Pt$_{11}$HfS$_{24}$ (space group R$\bar{3}$) was studied in rev-vdW-DF2, where its magnetic moment equals 0.00 μB/formula unit. Within r²SCAN+rVV10, Li$_2$PtTe (space group F$\bar{4}$3m) is found to have a magnetic moment of 0.00 μB per formula unit. Zr3Cd2B4 (space group P-3m1) was studied in r²SCAN+rVV10, where its magnetic moment equals 0.00 μB/formula unit. Within DFT (r2SCAN), TaW$_2$ (space group P$\bar{3}$m1) is found to have a magnetic moment of 0.00 μB/formula unit. Within DFT (r2SCAN), Ga2AlN3 (space group I-4m2) is found to have a total spin moment of 0.00 μB per formula unit. Within hybrid DFT (HSE06), Y$_4$Hf$_3$N$_8$ (space group P4$_1$32) is found to have a magnetic moment of 0.00 μB per formula unit. orthorhombic gadolinium scandium oxide was studied in optB88-vdW (remark: in its own antiferromagnetic order), where its magnetic moment per formula unit equals 0.00 μB. La$_3$BiO$_2$ (space group I4/mmm) was studied in DFT (r2SCAN), where its magnetic moment equals 0.00 μB per formula unit.